Computed values

We ran PET-OMat-S+D3(BJ) (machine-learned potential) on cubic Br2 Cs1 K1 (Fm-3m) and found that its unit-cell volume is 574.5 Å³ and its number of formula units Z is 4.
We ran MACE-MPA-0 (machine-learned potential) on Hf5IrGa2 (I4/mmm) and found that its unit-cell volume (16 atoms) is 305.6 Å³.
When InGa2Sb2As (Cmc21) is calculated with r²SCAN+rVV10, the unit-cell volume is 676.8 Å³, the number of atoms in the cell is 24 and the volume per atom is 28.20 Å³.
When orthorhombic Bi1 In5 Np2 (Pbam) is calculated with r2SCAN meta-GGA, the unit-cell volume (Z = 2) is 417.8 Å³.
When rhombohedral Ca1 F6 W1 (R-3m) is calculated with HSE06 hybrid DFT, the unit-cell volume (hexagonal axes, 24 atoms) is 451.9 Å³.
We ran rigid-ion Morse (force field) on orthorhombic Ge1 O8 Sn3 (Immm) and found that its unit-cell volume (24 atoms) is 271.4 Å³ and its volume per atom is 11.31 Å³.
We ran r²SCAN+U on cubic F4 Li2 Zn1 (Fd-3m) and found that its unit-cell volume is 565.0 Å³, its number of atoms in the cell is 56 and its volume per atom is 10.09 Å³.
When tetragonal Au1 In1 Sn2 (P4/mmm) is calculated with DFT (PBEsol), the unit-cell volume is 94.71 Å³ and the number of atoms in the cell is 4.
When hexagonal Ba1 Co1 O6 Te1 (P6322) is calculated with r²SCAN+U, the unit-cell volume is 258.7 Å³, the number of atoms in the cell is 18 and the volume per atom is 14.37 Å³.
When cubic O6 Pb2 Sn1 Ti1 (Fm-3m) is calculated with r²SCAN+SOC, the unit-cell volume (Z = 4) is 513.8 Å³.
We ran DFT (PBEsol) on monoclinic potassium tetrachloroplumbate(II) (C2/m) and found that its unit-cell volume is 430.3 Å³ and its number of atoms in the cell is 14.
When K2CuF4 (I4/mmm) is calculated with SevenNet-0 (machine-learned potential) (remark: not the ground state), the unit-cell volume (14 atoms) is 222.6 Å³.
When tetragonal Bi1 N1 Sr4 Te1 (I4mm) is calculated with r²SCAN+rVV10, the unit-cell volume is 439.3 Å³, the number of atoms in the cell is 14 and the volume per atom is 31.38 Å³.
When cubic Ba4 O12 Pu3 Sr1 (Im-3m) is calculated with r2SCAN meta-GGA, the unit-cell volume (40 atoms) is 686.4 Å³.
We ran DFT-LDA on rhombohedral As1 Ge1 Na1 (R3m) and found that its unit-cell volume (hexagonal axes) is 204.8 Å³, its number of formula units Z is 3 and its volume per atom is 22.76 Å³.
When trigonal Hf1 Sn2 Te6 (P-3m1) is calculated with rVV10, the unit-cell volume (Z = 1) is 294.8 Å³.